According to r2SCAN meta-GGA, SrPt2Ge (No. 62) has a Drude plasma energy ħΩ_p of 3.57 eV, a √⟨v_F²⟩ of 5.20 ×10⁵ m/s, a ρλ of 21.3 ×10⁻¹⁶ Ω m², a smallest intraband plasma frequency of 2.89 eV, a ħω_p (max) of 4.45 eV and a product of resistivity and electron mean free path along the most favourable axis of 14.0 ×10⁻¹⁶ Ω m².
At the r2SCAN+rVV10 level, the (001) surface of CuMnTe4 (P2/m) (ending in Te over Mn) shows a workfunction of 4.51 eV.
According to r2SCAN meta-GGA, LiBiS2 (No. 166) ((0001) in-plane biaxial strain of -1.5%) has an a-axis length of 3.898 Å, a unit-cell parameter c of 19.13 Å, a theoretical density of 5.542 g/cc, an average nearest-neighbor distance ⟨dNN⟩ of 2.732 Å, a minimum distance from S to its nearest neighbors of 2.706 Å and a longest center-to-vertex distance in the S coordination polyhedron of 2.812 Å.
According to r2SCAN meta-GGA, a self-trapped hole in CdPdF6 (R-3) has an EST of 0.60 eV, an energy level above the valence band maximum of 1.39 eV, a lattice deformation energy of 0.79 eV and an activation energy for hopping of 0.19 eV.
At the r2SCAN meta-GGA level, HfP (No. 160) shows a 5d orbital population per Hf atom (occupied states) of 3.1, a 3p orbital population per P atom (occupied states) of 3.8 and an EF-referenced center of mass of the occupied P 3p partial DOS of -4.21 eV.
At the r2SCAN+rVV10 level, NaBiPo2 (No. 166) shows an electron effective mass for density of states calculations of 0.11 m0, a 300 K effective density of conduction-band states NC of 8.9e+17 cm⁻³, an energy separation to the next conduction band of 1.20 eV, a mh* of 0.58 m0, a m*_DOS,h of 2.9 m0 and a hole effective density of states (Nv) at 300 K of 1.3e+20 cm⁻³.
According to r2SCAN+rVV10, Sc3Te3Se (No. 214) has a zz component of the Sc electric-field-gradient tensor in its principal axis system of -2.82 ×10²¹ V/m², an EFG asymmetry parameter η at the Sc site of 0.19, a Sc quadrupolar coupling magnitude of 15.0 MHz, a highest pure quadrupole resonance frequency of scandium of 3.21 MHz, a zz component of the Te electric-field-gradient tensor in its principal axis system of 4.42 ×10²¹ V/m² and an EFG asymmetry parameter η at the Te site of 0.62.
At the r2SCAN+rVV10 level, Sr3AsBrCl2 (No. 123) shows an electron effective mass in the ab plane of 0.32 m0 and an effective electron mass in the c direction of 1.7 m0.
According to r2SCAN meta-GGA, CsZnRuF6 (No. 74) has an energy above the ground-state hull of 25 meV atom⁻¹, a crystal binding energy relative to isolated atoms of 3.95 eV per atom and a theoretical density of 4.75 g/cc.
At the r2SCAN meta-GGA level, BaCu2S2 (No. 164) shows a calculated min. direct gap of 1.24 eV. Experiment gives BaCu2S2 (α, Pnma) a band gap of 2.3 eV.
According to r2SCAN with HSE06 band edges, the Sn_Bi defect in Ba2LaBiO6 (No. 12) has a FWHM at 300 K of the luminescence from electron capture by a centre of charge 0 of 0.64 eV.
According to r2SCAN+rVV10, SnO (No. 31) (strained +2.25% in shear between [100] and [010]) has an average nearest-neighbor distance ⟨dNN⟩ of 2.117 Å, a minimum distance from O to its nearest neighbors of 2.117 Å and a longest center-to-vertex distance in the O coordination polyhedron of 2.128 Å.
According to r2SCAN+U, La2CoRuO8 (No. 2) has a maximum sphere-projected spin moment of 1.73 Bohr magnetons.
According to r2SCAN meta-GGA, the Mg_Hf-Mg_Hf complex in monoclinic HfO2 (remark: the host may rearrange around Mg_Hf–Mg_Hf(0)) has a binding energy ((Mg_Hf-Mg_Hf)⁰ formed from Mg_Hf⁰ + Mg_Hf⁰, energy cost of separating the pair) of 0.83 eV.
According to r2SCAN meta-GGA, Sr2Pt4Al3Ge (No. 115) has a dNN(Pt–Al) of 2.52 Å, a dNN(Pt–Ge) of 2.55 Å and a dNN(Sr–Pt) of 3.32 Å.
At the SOGGA level, CaCuBi (Pnma) shows a lowest zone-center optical phonon frequency (negative if imaginary) of 43.67 1/cm.
At the r2SCAN meta-GGA level, Ba3Zn4Ga4 (Immm) shows an unscreened free-carrier plasma energy ħω_p of 3.52 eV, a minimum unscreened plasma energy over polarizations of 3.11 eV, a lowest plasmon frequency of 10.61 eV, a −Re(ε)/Im(ε) at a wavelength of 633 nm of 0.22, a total solar absorptance of an opaque surface of 43 % and a daylight transmission at 10 nm thickness of 36 %.
According to r2SCAN meta-GGA, SrCaAu2Ge2 (P-3m1) has a magnetization of 0.078 T and a spin polarization at the Fermi level of -24 %.
According to r2SCAN meta-GGA, Ti2Pt2SnSi (Pm) has a 5p orbital population per Sn atom (occupied states) of 3.1, a Sn 5p-band center vs. VBM (occupied states) of -2.90 eV, a 3p orbital population per Si atom (occupied states) of 3.1 and a Si 3p-band center vs. VBM (occupied states) of -3.07 eV.
According to r2SCAN+rVV10, amorphous Zr79Al21 oxide (remark: a learned potential made the glass) has a density (d) of 5.104 g/cc, an elastic modulus of 149.744 GPa, an average cation CN of 6.077, an average bond distance of 2.076 Å and a per-atom formation energy of -3.573 eV per atom.
According to HSE06 hybrid DFT, In on Ge's site next to P on Ge's site in diamond-cubic Ge (Fd-3m) has a defect magnetic moment μ in the q = 0 state of 0 Bohr magnetons.
According to r2SCAN meta-GGA, Mg3Ir3Ga2 (No. 71) has a width of the energy range where the principal components of Re ε differ in sign of 0.00 eV and a mean imaginary dielectric constant ε₂ due to interband transitions at wavelengths of 800 to 2500 nm of 37.
According to r2SCAN meta-GGA, TiNi8 (I4/mmm) has a log-log slope of magnetic moment versus volume of 1.70 and a K of 212 GPa.
At the TM level, LaPdGeN (P4/nmm) shows a near-Fermi-level density of states (DOS, window half-width ≈ 0.4 eV) of 0.368 states/eV per atom.